DFT results

r²SCAN+rVV10 gives GaGeHf2Te2 in P-4m2, #115 a unit cell volume of 126.1 Å³ and a number of atoms in the cell of 6.
AM05 gives Tl2Ba2CaCu2O8 (Tl2212) in I4/mmm, #139 a unit cell volume of 439.5 Å³, a number of formula units Z of 2 and a volume per atom of 14.65 Å³.
rev-vdW-DF2 gives AlCuIrMg in F-43m, #216 a unit cell volume of 225.5 Å³, a number of atoms in the cell of 16 and a volume per atom of 14.09 Å³.
r2SCAN gives Au3Ta in P4/mmm, #123 a volume of the unit cell of 69.78 Å³, a number of formula units Z of 1 and a volume per atom of 17.45 Å³.
r2SCAN gives SmCu2Ga2 in P4/nmm a unit cell volume (Z = 2) of 172.3 Å³.
r²SCAN+rVV10 gives BiMnRhSe4 in P21/c, #14 a cell volume (Z = 4) of 614.9 Å³ and a volume per atom of 21.96 Å³.
LDA gives Cu3Ga in Fm-3m, #225 a conventional cell volume of 185.6 Å³ and a number of atoms in the cell of 16.
r2SCAN gives O43V28 in P2, #3 a unit cell volume of 733.4 Å³ and a number of atoms in the cell of 71.
r2SCAN gives YRhAl5 in P4/mmm a unit-cell volume (Z = 1) of 125.8 Å³ and a volume per atom of 17.97 Å³.
PBEsol predicts that K2BaSiSe4 in I-42m has a volume of the conventional unit cell (16 atoms) of 520.5 Å³.
optB88-vdW gives GeS5Se3Sn3 in Pm, #6 a cell volume (12 atoms) of 289.4 Å³.
r2SCAN predicts that MgCdSSe in P3m1 has a unit-cell volume of 103.0 Å³ and a number of formula units Z of 1.
r2SCAN predicts that Cd5SSe4 in I-4m2, #119 has a unit cell volume of 562.5 Å³ and a number of formula units Z of 2.
r2SCAN predicts that Cl6PdRa in R-3m, #166 has a cell volume (hexagonal axes) of 634.6 Å³ and a number of atoms in the cell of 24.
HSE06 predicts that C2GeSi2Sn in P3m1, #156 has a unit-cell volume (6 atoms) of 92.87 Å³.
LAK predicts that B1 cesium fluoride has a unit cell volume of 216.9 Å³ and a number of atoms in the cell of 8.
r2SCAN gives CaPt8Y3 in P3m1, #156 a volume of the unit cell of 224.6 Å³ and a number of atoms in the cell of 12.
r²SCAN+SOC predicts that AgW5 in Cmmm, #65 has a conventional cell volume (Z = 2) of 194.2 Å³.
r2SCAN gives Ge2RuS14Sm6 in P3, #143 a unit cell volume (23 atoms) of 500.5 Å³.
vdW-DF2 predicts that AgAl3 in P-6m2, #187 has a unit-cell volume of 72.68 Å³ and a number of atoms in the cell of 4.
r2SCAN predicts that AgCdScY in F-43m, #216 has a unit cell volume of 367.7 Å³ and a number of atoms in the cell of 16.
r2SCAN gives CaAuSn in Imm2 a cell volume V of 288.0 Å³ and a number of formula units Z of 4.
r2SCAN predicts that NbNiPt in C2/c, #15 has a unit cell volume (Z = 4) of 173.1 Å³ and a volume per atom of 14.42 Å³.
r²SCAN+D4 gives HBO2 (metaboric acid) in C2, #5 a volume of the conventional unit cell of 109.4 Å³ and a number of atoms in the cell of 16.